DFT results

According to r2SCAN meta-GGA, orthorhombic Co6 Mo1 Ti1 (Pmm2, No. 25) has a DOS(E_F) of 0.80 per eV per atom.